DFT results

Calculations on orthorhombic Ba3Ag8Zn3 intermetallic in Immm, No. 71 with DFT (r2SCAN) yield a number of electrons in occupied 5p states per Ba atom of 6.0, a Ba 5p-band center vs. EF (occupied states) of -13.91 eV, a number of electrons in occupied 4d states per Ag atom of 9.9, an Ag 4d-band center vs. EF (occupied states) of -4.92 eV, a number of electrons in occupied 3d states per Zn atom of 10 and a Zn 3d-band center vs. EF (occupied states) of -7.59 eV.